| Formula | Functional | Remark | Result |
|---|---|---|---|
| tetragonal BaHfN$_{2}$(001)/orthorhombic BaH$_{2}$(001) | r²SCAN+rVV10 with HSE06 band edges | - | valence band offset (BaHfN$_{2}$ relative to BaH$_{2}$) 1.62 eV |
| monoclinic ScTaO$_{4}$(110)/tetragonal GeO$_{2}$(100) | r²SCAN+rVV10 with HSE06 band edges | - | valence band offset (ScTaO$_{4}$ relative to GeO$_{2}$) -0.42 eV; conduction band offset (ScTaO$_{4}$ relative to GeO$_{2}$) 1.62 eV |
| orthorhombic GeS(100)/orthorhombic LiC(011) | r²SCAN+rVV10 with HSE06 band edges | - | valence band offset (GeS relative to LiC) 1.99 eV; conduction band offset (GeS relative to LiC) -0.96 eV |
| P63mc ZnO(11-20) on Pca21 ZrO2(210) | r²SCAN+rVV10 with HSE06 band edges | - | valence band offset (ZnO relative to ZrO$_{2}$) 0.666 eV; conduction band offset (ZnO relative to ZrO$_{2}$) -2.31 eV |
| tetragonal Zn$_{3}$P$_{2}$(101)/trigonal La$_{2}$O$_{3}$(0001) | r²SCAN+rVV10 with HSE06 band edges | - | valence band offset (Zn$_{3}$P$_{2}$ relative to La$_{2}$O$_{3}$) 3.07 eV; conduction band offset (Zn$_{3}$P$_{2}$ relative to La$_{2}$O$_{3}$) -1.04 eV |
| zircon-type HfSiO$_{4}$(110)/cubic BaSnO$_{3}$(100) | r²SCAN+rVV10 with HSE06 band edges | - | valence band offset (HfSiO$_{4}$ relative to BaSnO$_{3}$) -1.04 eV; conduction band offset (HfSiO$_{4}$ relative to BaSnO$_{3}$) 3.67 eV |
| hexagonal CdS(10$\bar{1}$0)/monoclinic TaON(11$\bar{1}$) | r²SCAN+rVV10 with HSE06 band edges | - | valence band offset (CdS relative to TaON) 0.82 eV; conduction band offset (CdS relative to TaON) -0.07 eV |
| P63/mmc AgAlO2(10-10) on F-43m GaAs(110) | r²SCAN+rVV10 with HSE06 band edges | - | valence band offset (AgAlO$_{2}$ relative to GaAs) -2.13 eV; conduction band offset (AgAlO$_{2}$ relative to GaAs) -0.562 eV |
| F-43m GaSb(110) on P-4m2 InGaSb2(100) [zincblende (110)] | HSE06 | not checked against measurements | valence band offset (GaSb relative to InGaSb$_{2}$) -0.12 eV; conduction band offset (GaSb relative to InGaSb$_{2}$) 0.42 eV |
| R-3m NaYS2(10-14) on P-4m2 AlInP2(001) [zincblende (100)] | r²SCAN+rVV10 with HSE06 band edges | - | valence band offset (NaYS$_{2}$ relative to AlInP$_{2}$) -1.33 eV; conduction band offset (NaYS$_{2}$ relative to AlInP$_{2}$) -0.34 eV |
| hexagonal MoTe$_{2}$(0001)/tetragonal Cu$_{2}$ZnSiTe$_{4}$(001) | r²SCAN+rVV10 with HSE06 band edges | - | valence band offset (MoTe$_{2}$ relative to Cu$_{2}$ZnSiTe$_{4}$) -0.748 eV; conduction band offset (MoTe$_{2}$ relative to Cu$_{2}$ZnSiTe$_{4}$) -0.417 eV |
| InSe(0001) (P$\bar{6}$m2)/trigonal HfS$_{2}$(0001) | r²SCAN+rVV10 with HSE06 band edges | - | valence band offset (InSe relative to HfS$_{2}$) 1.06 eV; conduction band offset (InSe relative to HfS$_{2}$) 0.32 eV |
| orthorhombic CaNb$_{2}$O$_{4}$(100)/cubic CdS(100) | r²SCAN+rVV10 with HSE06 band edges | - | valence band offset (CaNb$_{2}$O$_{4}$ relative to CdS) 1.75 eV; conduction band offset (CaNb$_{2}$O$_{4}$ relative to CdS) 1.73 eV |
| Amm2 BaTiO3(100) on P42/nmc ZrO2(001) | r²SCAN+rVV10 with HSE06 band edges | - | valence band offset (BaTiO$_{3}$ relative to ZrO$_{2}$) 0.906 eV; conduction band offset (BaTiO$_{3}$ relative to ZrO$_{2}$) -1.27 eV |
| R-3m RbTmS2(0001) on I-42d CaGeN2(110) | r²SCAN+rVV10 with HSE06 band edges | 4f levels left out | valence band offset (RbTmS$_{2}$ relative to CaGeN$_{2}$) -1.27 eV; conduction band offset (RbTmS$_{2}$ relative to CaGeN$_{2}$) -2.10 eV |
| monoclinic LaTaO$_{4}$(100)/γ-Bi$_{2}$MoO$_{6}$(100) | r²SCAN+rVV10 with HSE06 band edges | - | valence band offset (LaTaO$_{4}$ relative to Bi$_{2}$MoO$_{6}$) 0.12 eV; conduction band offset (LaTaO$_{4}$ relative to Bi$_{2}$MoO$_{6}$) 2.07 eV |
| P63/mmc BN(0001) on F-43m SiGe(110) | r²SCAN+rVV10 with HSE06 band edges | - | valence band offset (BN relative to SiGe) -2.23 eV; conduction band offset (BN relative to SiGe) 2.28 eV |
| P4mm PbTiO3(100) on I41/a BaWO4(001) | r²SCAN+rVV10 with HSE06 band edges | - | valence band offset (PbTiO$_{3}$ relative to BaWO$_{4}$) 2.43 eV; conduction band offset (PbTiO$_{3}$ relative to BaWO$_{4}$) -0.93 eV |
| cubic NaCl(100)/tetragonal MgH$_{2}$(110), coincidence cell 2 | r²SCAN+rVV10 with HSE06 band edges | - | valence band offset (NaCl relative to MgH$_{2}$) -1.39 eV; conduction band offset (NaCl relative to MgH$_{2}$) 0.420 eV |
| chalcopyrite AgAlTe$_{2}$(110)/cubic InAs(110) | HSE06 | not checked against measurements | valence band offset (AgAlTe$_{2}$ relative to InAs) -0.16 eV; conduction band offset (AgAlTe$_{2}$ relative to InAs) 1.52 eV |
| cubic CeO$_{2}$(111)/tetragonal Bi$_{2}$O$_{2}$Se(101) | r²SCAN+rVV10 with HSE06 band edges | - | valence band offset (CeO$_{2}$ relative to Bi$_{2}$O$_{2}$Se) -2.40 eV |
| tetragonal CdGeAs$_{2}$(110)/cation-ordered rock-salt Li$_{3}$NbO$_{4}$(110) | r²SCAN+rVV10 with HSE06 band edges | - | valence band offset (CdGeAs$_{2}$ relative to Li$_{3}$NbO$_{4}$) 3.79 eV; conduction band offset (CdGeAs$_{2}$ relative to Li$_{3}$NbO$_{4}$) -1.24 eV |
| trigonal SrZn$_{2}$P$_{2}$(10$\bar{1}$1)/α-Ge$_{3}$N$_{4}$(10$\bar{1}$0) | r²SCAN+rVV10 with HSE06 band edges | - | valence band offset (SrZn$_{2}$P$_{2}$ relative to Ge$_{3}$N$_{4}$) 1.66 eV; conduction band offset (SrZn$_{2}$P$_{2}$ relative to Ge$_{3}$N$_{4}$) -0.71 eV |
| cubic Si(110)/monoclinic SrNb$_{2}$O$_{6}$(010) | r²SCAN+rVV10 with HSE06 band edges | - | valence band offset (Si relative to SrNb$_{2}$O$_{6}$) 3.69 eV; conduction band offset (Si relative to SrNb$_{2}$O$_{6}$) 0.30 eV |